{"formula": "LiZn₂", "sg": "Fd-3m, No. 227", "xc": "r²SCAN", "conventional cell volume (24 atoms) [Å³]": 367.9, "volume per atom [Å³]": 15.33}
{"formula": "Bi₃Sb₃S₄Te₅", "sg": "P1, No. 1", "xc": "HSE06+D3", "unit cell volume [Å³]": 451.4, "number of atoms in the cell": 15}
{"formula": "CdAlInS4", "sg": "I-4", "xc": "N12-SX", "unit cell volume [Å³]": 348.4, "number of atoms in the cell": 14, "volume per atom [Å³]": 24.89}
{"formula": "Co₅Ni₃", "sg": "Cmmm, No. 65", "xc": "r²SCAN", "unit cell volume (Z = 2) [Å³]": 170.4, "volume per atom [Å³]": 10.65}